Within r2SCAN+rVV10, Hg3Te2I2 (C2/c) is found to have an electron mass (at 2° from [101]) of 0.14 m_e, an electron mass (along b) of 0.57 m_e and an electron mass (at 3° from [10−1]) of 0.78 m_e. InICl2 (C2/m) was studied in r2SCAN+rVV10, where its electron mass (along [101]) equals 0.80 m_e, its electron mass (along [10−1]) equals 1.1 m_e and its electron mass (along b) equals 2.1 m_e.